{"formula": "zirconium iron nickel silicide (ZrFeNiSi2)", "sg": "I-4m2, tetragonal", "xc": "DFT (PBEsol)", "cell volume V (10 atoms) [Å³]": 133.3}
{"formula": "silver", "sg": "Fm-3m, cubic", "xc": "DFT (PBEsol)", "unit cell volume (4 atoms) [Å³]": 66.56}
{"formula": "Ga6NP5", "sg": "P3m1, trigonal", "xc": "GFN1-xTB (tight binding)", "volume of the conventional unit cell [Å³]": 252.4, "number of formula units Z": 1}
{"formula": "YScAl2Ga2N6", "sg": "Pmm2", "xc": "DFT (PBE)", "cell volume [Å³]": 127.3, "number of atoms in the cell": 12, "volume per atom [Å³]": 10.61}